First-principles data

La2PtAl [Amm2] by r2SCAN => first-neighbor distance r(Pt–Al) 2.54 Å, first-neighbor distance r(La–Pt) 2.96 Å, first-neighbor distance r(La–Al) 3.15 Å